DFT results

Task: estimate the HISS result for YRe2Ga2C in P4/mmm.
Answer: lowest optical-branch frequency at the BZ center (negative for an imaginary mode) 96.33 cm-1

Task: estimate the PBEsol result for tetragonal Ir4Ga3Ge in P4/mmm (on the lattice of Co4Ga3Ge).
Answer: lowest optical-branch frequency at the BZ center (negative for an imaginary mode) 88.08 cm-1

Task: estimate the PBEsol result for tetragonal BaMn2BiAs in I4mm (remark: not the ground state).
Answer: lowest optical-branch frequency at the BZ center (negative for an imaginary mode) 75.75 cm-1

Task: estimate the CAM-B3LYP result for tetragonal SrGaAlS4 in P4/nbm.
Answer: lowest optical-branch frequency at the BZ center (negative for an imaginary mode) 58.07 cm-1

Task: estimate the r²SCAN result for CaAuF5 in P-1.
Answer: lowest optical-branch frequency at the BZ center (negative for an imaginary mode) 62.33 cm-1, relative permittivity εr (electronic contribution, averaged over directions) 2.269 and directionally averaged long-wavelength refractive index 1.506

Q: What does r²SCAN+D3(BJ)-ATM give for trigonal BaCu2GeS4 in P3_121 (at 3 GPa)?
A: The lowest optical-branch frequency at the BZ center (negative for an imaginary mode) is 49.09 cm-1, the relative permittivity εr (electronic contribution, averaged over directions) is 7.065 and the directionally averaged long-wavelength refractive index is 2.658.

Q: What does PBEsol give for tetragonal SrPb2SnO in P4/mmm (on the lattice of Ba2SrSnO)?
A: The lowest optical-branch frequency at the BZ center (negative for an imaginary mode) is -145.0 cm-1.

Q: What does r²SCAN give for Ti2VMoN2 in Imm2 (-1% uniaxial strain along [001])?
A: The lowest optical-branch frequency at the BZ center (negative for an imaginary mode) is 151.8 cm-1.

Task: estimate the PBEsol result for NiAs-type AuSn.
Answer: lowest optical-branch frequency at the BZ center (negative for an imaginary mode) 53.57 cm-1

Task: estimate the HSE06 result for monoclinic NaTl4Br3I2 in C2/m.
Answer: lowest optical-branch frequency at the BZ center (negative for an imaginary mode) 19.47 cm-1

Task: estimate the r²SCAN+D3(BJ) result for CuSeO3 in P-1 (at 4 GPa) (remark: not the ground state).
Answer: lowest optical-branch frequency at the BZ center (negative for an imaginary mode) 100.6 cm-1

Task: estimate the rVV10 result for Ga4Te3Se in P3m1 (+1.5% shear strain between [0001] and [11-20]).
Answer: lowest optical-branch frequency at the BZ center (negative for an imaginary mode) 16.49 cm-1

Q: What does HSE06+D3(BJ) give for monoclinic PbCl4 in C2/c (at 4.5 GPa)?
A: The lowest optical-branch frequency at the BZ center (negative for an imaginary mode) is 42.12 cm-1.

Q: What does PET-OMat-S (machine-learned potential) give for hexagonal Y2In in P6_3/mmc (+2.4% uniaxial strain along [1-100])?
A: The lowest optical-branch frequency at the BZ center (negative for an imaginary mode) is 62.36 cm-1.

Task: estimate the r²SCAN result for rhombohedral VFeF6 in R-3 (+1% biaxial strain in the (0001) plane).
Answer: lowest optical-branch frequency at the BZ center (negative for an imaginary mode) 110.8 cm-1

Task: estimate the PBEsol result for MgZrIrIn in F-43m (-1.5% biaxial strain in the (001) plane).
Answer: lowest optical-branch frequency at the BZ center (negative for an imaginary mode) 132.1 cm-1